At the r2SCAN meta-GGA level, Rb3LaAc2O6 (space group C2/m, #12) shows an energy above hull of 2 meV/atom, a cohesive energy of 5.29 eV/atom, a density of 6.27 g/cm³ and a formation energy with spin-orbit coupling of -2.772 eV/atom. According to vdW-DF3-opt2, gamma-titanium aluminide (space group P4/mmm, #123) has a bulk modulus of 118 GPa. In experiments on TiAl (γ, P4/mmm), the bulk modulus is 110 GPa (298 K).